When A7 Sb is calculated with PBE+SOC, the volume of the conventional unit cell (hexagonal axes, 6 atoms) is 192.9 Å³.
When Nb$_{2}$ScYO$_{8}$ (P2) is calculated with SevenNet-0 (machine-learned potential), the volume of the conventional unit cell is 152.1 Å³ and the number of atoms in the cell is 12.
When rutile WO$_{2}$ (P4$_{2}$/mnm) is calculated with PW91, the volume of the conventional unit cell is 67.67 Å³ and the number of atoms in the cell is 6.
We ran PET-MAD-S 1.6 (machine-learned potential) on Cd2HgSSe2 (I-4m2) and found that its volume of the conventional unit cell (12 atoms) is 335.2 Å³.
When TaP$_{4}$ (P4/mmm) is calculated with DFT (PBEsol), the volume of the conventional unit cell (5 atoms) is 81.53 Å³.
We ran r2SCAN meta-GGA on La$_{4}$C$_{4}$SO$_{3}$ (Cm) and found that its volume of the conventional unit cell (Z = 2) is 461.4 Å³.
When CaMn$_{2}$O$_{9}$P$_{2}$ (Pnma) is calculated with r²SCAN+U, the volume of the conventional unit cell is 666.4 Å³ and the number of atoms in the cell is 56.
We ran DFT (PBEsol) on ordered NaBa$_{0.5}$Sr$_{0.25}$Ca$_{0.25}$Bi (C2/m) and found that its volume of the conventional unit cell (24 atoms) is 790.5 Å³.
When Bi$_{6}$Y$_{3}$LuLa$_{2}$ (C2/m) is calculated with HSE06 hybrid DFT, the volume of the conventional unit cell is 788.1 Å³ and the number of atoms in the cell is 24.
We ran r²SCAN+U on Ti$_{25}$MnO$_{52}$ (I$\bar{4}$) and found that its volume of the conventional unit cell is 1782 Å³ and its number of formula units Z is 2.
We ran DFT (PBEsol) on VNb$_{4}$TaN$_{6}$ (P$\bar{6}$) and found that its volume of the conventional unit cell (12 atoms) is 130.5 Å³.
We ran DFT (PBEsol) on HfGeSi2O8 (Immm) and found that its volume of the conventional unit cell (24 atoms) is 226.6 Å³ and its volume per atom is 9.441 Å³.
When MgOF (C2/m) is calculated with PBE0-1/3, the volume of the conventional unit cell (Z = 4) is 116.8 Å³.
We ran r²SCAN+rVV10 on CrMnCs$_{2}$O$_{4}$ (Cmc2$_{1}$) and found that its volume of the conventional unit cell (Z = 4) is 615.0 Å³.
When ordered Cs$_{2}$Si$_{0.5}$Ge$_{0.5}$S$_{3}$ (Cm) is calculated with HSE06 hybrid DFT, the volume of the conventional unit cell is 840.3 Å³ and the number of atoms in the cell is 24.
We ran HSE06 hybrid DFT on MoNb$_{2}$Si$_{2}$ (P4/mbm) and found that its volume of the conventional unit cell (10 atoms) is 151.4 Å³.